DFT results

stannite-type copper zinc germanium sulfide(101) surface, half a layer of Zn termination above S, from the bulk band edges; r2SCAN meta-GGA; surface IP 5.0 eV
CaCTeO5(111) surface (space group Pbca), O termination above 3 O, from the bulk band edges; r2SCAN meta-GGA; surface IP 6.6 eV
BeThO3(210) surface (space group Pm-3m); r2SCAN meta-GGA; surface IP 5.7 eV
Rb2Te5(001) surface (space group C2/m), 5.1 Å film; vdW-DF2; surface IP 3.7 eV
Bi2OS2(101) surface (space group P4/nmm), BiS termination above O, from the bulk band edges; HSE06 hybrid DFT; surface IP 5.3 eV
cubic LaCuO3(221) surface, half a layer of CuO2 termination above LaO, from the bulk band edges; r2SCAN meta-GGA; surface IP 5.3 eV
Sr5W3O14(001) surface (space group Cc), Sr termination above Sr and O, from the bulk band edges; r2SCAN meta-GGA; surface IP 3.5 eV
BaSrDy4O8(010) surface (space group Pmc2_1); r2SCAN meta-GGA (remark: 4f levels left out); surface IP 5.0 eV
Ba5In4Te4S7(010) surface (space group Imm2); r2SCAN meta-GGA; surface IP 5.8 eV
Bi2GeO5(110) surface (space group Cmc2_1), Bi termination above O and O, from the bulk band edges; r2SCAN meta-GGA; surface IP 5.2 eV
UOF4 (space group R3m), (11-20) surface, ending in F over UOF2, from the bulk band edges; r2SCAN meta-GGA; surface IP 10.4 eV
Ba2TiO4 (barium orthotitanate) (space group I4/mmm), (001) slab; r2SCAN meta-GGA; surface IP 3.4 eV
BaLaBi2S6 (space group P21/c), (011) surface, ending in S over S and Bi, from the bulk band edges; r²SCAN+rVV10; surface IP 4.5 eV
Ba2O(001) surface (space group P4/nmm); r²SCAN+rVV10; surface IP 2.2 eV
PbCdUO6(001) surface (space group Pmma); r2SCAN meta-GGA; surface IP 7.0 eV
MgS2(100) surface (space group Pa-3); r2SCAN meta-GGA; surface IP 5.8 eV
Bi6TeO12(21-34) surface (space group R-3), 2 O termination above 2 O and Bi6TeO4, from the bulk band edges; r2SCAN meta-GGA; surface IP 6.0 eV
Mn2Si(P2O7)2(100) surface (space group C2/c), Mn termination above O, from the bulk band edges; r²SCAN+U; surface IP 5.9 eV
AgGaS2 (space group I4/mcm), (321) surface; r2SCAN meta-GGA; surface IP 5.9 eV
fibrous red phosphorus(001) surface, P termination above 3 P, from the bulk band edges; r²SCAN+rVV10; surface IP 5.8 eV
BaSr5Te6(131) surface (space group C2/m), BaSr5Te6 termination above BaSr5Te6, from the bulk band edges; HSE06 hybrid DFT; surface IP 4.8 eV
Gd4GeO8(110) surface (space group Pnma), Gd termination above O, O, O, 2 O, Gd, GdO, Ge, GdO, O, O, GdO, Ge, GdO, Gd, 2 O, O, O, O, Gd, Gd, O, O, O, 2 O and Gd, from the bulk band edges; r2SCAN meta-GGA; surface IP 4.4 eV
Sr2Zr7O16(0001) surface (space group R-3), 3 O termination above 3 Zr, from the bulk band edges; HSE06 hybrid DFT; surface IP 7.5 eV
La5Al3Ti3O18(011) surface (space group P-1); r2SCAN meta-GGA; surface IP 6.3 eV
KSmF4 (space group Pnma), (101) surface, ending in F over half a plane of F, K, half a plane of F and Sm, from the bulk band edges; r2SCAN meta-GGA (remark: 4f levels left out); surface IP 8.2 eV
β-calcium tetraborate(010) surface, 2 O termination above CaB2, from the bulk band edges; HSE06 hybrid DFT; surface IP 8.2 eV
AlTiW2O8(010) surface (space group P-1), 2 O termination above AlTiO2, from the bulk band edges; r²SCAN+U; surface IP 4.7 eV
Hg2As3Br(100) surface (space group C2/c), 8.0 Å film; HSE06 hybrid DFT; surface IP 5.6 eV
Cu2CdGeTeSe3(20-1) surface (space group Cm), CdSe2 termination above Ge, from the bulk band edges; HSE06 hybrid DFT; surface IP 5.6 eV
Bi2(SO4)3 (space group R-3), (0001) surface, ending in BiO3 over S3O3, from the bulk band edges; r2SCAN meta-GGA; surface IP 7.8 eV
HfSnS3(001) surface (space group Pnma); r²SCAN+rVV10; surface IP 5.7 eV
CaB4S7(010) surface (space group Pmn2_1); r2SCAN meta-GGA; surface IP 5.3 eV